DFT results

* chalcopyrite ZnGeP$_2$(110) surface: r2SCAN+rVV10 surface semi-local DFT electron affinity (EA) 4.05 eV, surface ionisation potential from a semi-local functional 5.43 eV; vs observed: ZnGeP2 (I-42d): surface electron affinity 3.58 eV